Computed values

DFT-r2SCAN predicts that a (10-10)-oriented surface of MnCoGe [P-62m, no. 189] (d_slab = 5.3 Å) has a net spin moment of 1.72 μ_B/atom.

r2SCAN+rVV10 gives Ca3Bi4 [I-43d] a net spin moment of 0.00 μ_B/atom.

DFT-r2SCAN predicts that CrMn3Ga2C2 [P3m1, no. 156] has a net spin moment of 0.00 μ_B/atom.

rSCAN predicts that PtMn [Pm-3m, no. 221] (remark: not the ground state) has a net spin moment of 2.34 μ_B/atom.